Simulation summary

We ran PBEsol on W4GaTe4Se4 (F-43m) and found that its unit cell volume is 1186 Å³ and its number of formula units Z is 4.
We ran r2SCAN on TaNbRu6 (Fm-3m) and found that its unit cell volume is 464.3 Å³ and its number of formula units Z is 4.